Computed values

hexagonal YIrAl [No. 189] by PET-OMat-S (machine-learned potential) → unit cell volume 173.4 Å³, number of formula units Z 3
hexagonal KHgBiF<sub>6</sub> [No. 174] by PBEsol → unit cell volume (Z = 1) 126.5 Å³
trigonal LiMn<sub>2</sub>F<sub>6</sub> [No. 150] by PBE+U → unit cell volume (Z = 3) 321.6 Å³
Ca2IrInN [P4/mmm] by PBEsol → unit cell volume 96.85 Å³, number of formula units Z 1